Simulation summary

[r2SCAN] ZrNbW6 (P4/mmm): unscreened plasma energy of free electrons = 7.04 eV, lowest plasmon = 15.02 eV, plasmonic quality −ε1/ε2 at 633 nm = 0.17, sunlight absorbed by an opaque piece = 36 %, daylight through a 10 nm film = 21 %, width of hyperbolic range = 0.00 eV
[r2SCAN] orthorhombic uranium metal: interband ε2 (0.5 eV) = 135, interband ε2 (0.75 eV) = 91, interband ε2 (1 eV) = 80, interband ε2 (1.25 eV) = 75, interband ε2 (1.5 eV) = 61, interband ε2 (2 eV) = 44
[r2SCAN+D4] Nb2WSe2S4 (Cm, #8): bulk modulus = 49 GPa
[r2SCAN] 3R-copper indium oxide, strained +1.2% in shear between [0001] and [1-100]: lowest optical phonon at the zone centre (negative if imaginary) = 127.2 cm⁻¹
[r2SCAN] amorphous 41.8Al2O3–58.2HfO2 (mol%) (remark: a learned potential made the glass): static dielectric constant = 12.852
[r2SCAN] Ru2Ga3 (I4/mmm, #139) (remark: metallic, and in good metals electrons carry most of the heat): electronic thermal conductivity by Wiedemann Franz at 300 K = 31 W/(m K), bulk over shear modulus = 2.58, longitudinal sound speed = 5.42 km/s, transverse sound speed = 2.74 km/s, mean sound speed = 3.07 km/s, Debye temperature = 382 K, minimum lattice thermal conductivity = 1.1 W/(m K)
[r2SCAN] Ag3BiCd2O6(110) surface (C2/m, #12), terminated by a half layer of Ag, with O beneath: tensile surface stress averaged over directions = 0.5 N/m
[r2SCAN] TaMoSb (P4/nmm, #129): energy of formation = -0.02 eV per atom
[HSE06] SrFe(SeO4)2 (P-1): theoretical least direct gap = 2.85 eV
[PBEsol] CoAg4Cu3 (P3m1, #156), ε_biax = -1.5% in the (10-10) plane: net moment = 0.21 μB per atom
[vdW-DF-C09] Zr2TaNb5Se12 (P1, #1) (remark: doubtful): hole mass (harmonic mean over directions) = 3.759 m_e
[r2SCAN+SOC] bismuth orthoborate (BiBO3) (P21/c, #14), p-type transport: Seebeck coefficient at 600 K (doping 1e+18 per cm³) = 624 μV/K, Seebeck coefficient at 600 K (doping 1e+19 per cm³) = 427 μV/K, Seebeck coefficient at 600 K (doping 1e+20 per cm³) = 238 μV/K, Seebeck coefficient at 600 K (doping 1e+21 per cm³) = 97 μV/K